## TaFe2B4 (Immm)
PET-OMat-S (machine-learned potential) results
unit cell volume: 120.2 Å³
number of atoms in the cell: 14

## HfZr3P2 (I4mm)
r²SCAN results
unit cell volume: 219.3 Å³
number of formula units Z: 2

## Sn5SSe2Te2 (R3m)
vdW-DF2 results
unit cell volume (hexagonal axes): 1023 Å³
number of formula units Z: 3

## Zn₄Se₃Te (#156)
Stillinger-Weber (force field) results
unit cell volume: 194.4 Å³
number of formula units Z: 1

## In₆MoO₁₂ (#148)
HSE results
unit cell volume (hexagonal axes): 697.1 Å³
number of formula units Z: 3

## Mn4N3 (Cmmm)
r²SCAN results
unit cell volume: 141.7 Å³
number of atoms in the cell: 14
volume per atom: 10.12 Å³

## Li₂AgCd (#216)
r²SCAN results
unit cell volume: 278.6 Å³
number of atoms in the cell: 16

## TiIrRuGe (#119)
PET-OMat-S (machine-learned potential) results
unit cell volume: 115.5 Å³
number of atoms in the cell: 8
volume per atom: 14.44 Å³

## Sr₅Ti₂N₆ (#15)
HSE results
unit cell volume: 956.3 Å³
number of formula units Z: 4

## RbInSe2 (C2/c)
r²SCAN results
unit cell volume (Z = 16): 2180 Å³

## GeSiO4 (P21)
GGA-PBE results
unit cell volume (12 atoms): 184.3 Å³

## InAl₄BiSb₄ (#156)
r²SCANh results
unit cell volume (20 atoms): 617.2 Å³